compound; space group; functional; remark; result
Cd2Ti3O8; P63mc; r2SCAN meta-GGA; -; "cell volume 321.9 Å³; number of atoms in the cell 26; volume per atom 12.38 Å³"
Rb4Ag3NpBr12; Im-3m; r²SCAN+U; -; "unit-cell volume 1363 Å³; number of atoms in the cell 40"
ZrO2; Pca21; BLYP; -; volume of the unit cell (12 atoms) 144.9 Å³
ScWAs3; Cm; r²SCAN+rVV10; -; "unit cell volume (Z = 30) 2757 Å³; volume per atom 18.38 Å³"
CNI; R3m; HSE06+D3; -; "unit-cell volume (hexagonal axes) 256.4 Å³; number of atoms in the cell 9"
Cs2InBiI6; R-3; MS-B86bl; -; conventional cell volume (hexagonal axes, Z = 3) 1584 Å³
ordered MgZr0.5Ti0.5O3; P21/c; DFT (PBEsol); -; "unit cell volume 211.5 Å³; number of atoms in the cell 20"
Rb3KZn2SnPb; Pm; PET-OMat-S (machine-learned potential); -; "conventional cell volume (Z = 1) 326.7 Å³; volume per atom 40.84 Å³"
CrRu2Pt6; C2/m; DFT (PBEsol); not the ground state; cell volume V (Z = 2) 257.5 Å³
CsNaTlSb; R3m; HSE06 hybrid DFT; -; "cell volume V (hexagonal axes) 485.5 Å³; number of formula units Z 3"
AlGa3O4F4; P-6m2; r2SCAN meta-GGA; -; "conventional cell volume 135.5 Å³; number of formula units Z 1"
Hf5Zn; P4/mmm; DFT (PBEsol); -; "unit cell volume 121.6 Å³; number of atoms in the cell 6"
ThTiO4; I41/amd; r2SCAN meta-GGA; -; volume of the conventional unit cell (Z = 4) 357.8 Å³
BaMg2O3; C2/m; r2SCAN meta-GGA; -; unit cell volume (Z = 4) 384.7 Å³
ST12 Ge; -; Tersoff (force field); -; "conventional cell volume 261.4 Å³; number of atoms in the cell 12"
Ti2VGe6; C222; r²SCAN+SOC; -; "unit cell volume 275.4 Å³; number of atoms in the cell 18"